r²SCAN predicts that CrB2 in R-3m, no. 166 (remark: metallic, and in good metals electrons carry most of the heat) has an electronic thermal conductivity by Wiedemann Franz at 300 K (PBEsol) of 66 W/(m K), a bulk over shear modulus of 1.11, a longitudinal sound speed of 10.8 km/s, a transverse sound speed of 6.91 km/s, a mean sound speed of 7.59 km/s, a Debye temperature of 1142 K and a minimum lattice thermal conductivity of 3.5 W/(m K). Experiment gives CrB2 (P6/mmm) a Debye temperature of 570 K (calorimetric, low temperature, acoustic modes only convention, low-temperature heat capacity).
r²SCAN predicts that Au2AgIn in I-4m2 (remark: metallic, and in good metals electrons carry most of the heat) has an electronic thermal conductivity by Wiedemann Franz at 300 K of 78 W/(m K), a bulk over shear modulus of 5.52, a longitudinal sound speed of 3.19 km/s, a transverse sound speed of 1.22 km/s, a mean sound speed of 1.38 km/s, a Debye temperature of 156 K and a minimum lattice thermal conductivity of 0.45 W/(m K).
r²SCAN gives SnCu2Y2 in Cmmm, no. 65 (remark: metallic, and in good metals electrons carry most of the heat) an electronic thermal conductivity by Wiedemann Franz at 300 K (PBEsol) of 19 W/(m K), a bulk over shear modulus of 2.33, a longitudinal sound speed of 4.32 km/s, a transverse sound speed of 2.26 km/s, a mean sound speed of 2.53 km/s, a Debye temperature of 272 K and a minimum lattice thermal conductivity of 0.64 W/(m K).
r²SCAN predicts that YNiB4 in I4/mmm (remark: metallic, and in good metals electrons carry most of the heat) has an electronic thermal conductivity by Wiedemann Franz at 300 K of 22 W/(m K), a bulk over shear modulus of 1.33, a longitudinal sound speed of 8.62 km/s, a transverse sound speed of 5.29 km/s, a mean sound speed of 5.83 km/s, a Debye temperature of 806 K and a minimum lattice thermal conductivity of 2.3 W/(m K).
r²SCAN predicts that PtPd3Sr2 in R-3m, no. 166 (remark: metallic, and in good metals electrons carry most of the heat) has an electronic thermal conductivity by Wiedemann Franz at 300 K of 29 W/(m K), a bulk over shear modulus of 2.62, a longitudinal sound speed of 4.00 km/s, a transverse sound speed of 2.01 km/s, a mean sound speed of 2.25 km/s, a Debye temperature of 247 K and a minimum lattice thermal conductivity of 0.60 W/(m K).
r²SCAN gives NbHfSi2As2 in P4mm, no. 99 (remark: metallic, and in good metals electrons carry most of the heat) an electronic thermal conductivity by Wiedemann Franz at 300 K of 31 W/(m K), a bulk over shear modulus of 1.52, a longitudinal sound speed of 5.91 km/s, a transverse sound speed of 3.50 km/s, a mean sound speed of 3.87 km/s, a Debye temperature of 450 K and a minimum lattice thermal conductivity of 1.1 W/(m K).
r²SCAN predicts that Ru3Ta in P-6m2, no. 187 (at a temperature of 300 K) (remark: metallic, and in good metals electrons carry most of the heat; the lattice part leaves out scattering by electrons, so may be too high) has an electronic thermal conductivity by Wiedemann Franz at 300 K of 32 W/(m K), a lattice thermal conductivity (a) of 16 W/(m K), a lattice thermal conductivity (b) of 16 W/(m K) and a lattice thermal conductivity (c) of 6.4 W/(m K).
r²SCAN gives Pt3NiSi4 in P21/m, no. 11 (at a temperature of 300 K) (remark: metallic, and in good metals electrons carry most of the heat; the lattice part leaves out scattering by electrons, so may be too high) an electronic thermal conductivity by Wiedemann Franz at 300 K of 32 W/(m K), a lattice thermal conductivity (a) of 4.2 W/(m K), a lattice thermal conductivity (b) of 5.1 W/(m K) and a lattice thermal conductivity (c) of 3.7 W/(m K).
r²SCAN predicts that fluorite-type LaH2 in Fm-3m, no. 225 (remark: metallic, and in good metals electrons carry most of the heat) has an electronic thermal conductivity by Wiedemann Franz at 300 K of 34 W/(m K), a bulk over shear modulus of 1.74, a longitudinal sound speed of 4.69 km/s, a transverse sound speed of 2.68 km/s, a mean sound speed of 2.98 km/s, a Debye temperature of 358 K and a minimum lattice thermal conductivity of 0.91 W/(m K). Measurements on LaH2 (Fm-3m) find a Debye temperature of 243 K.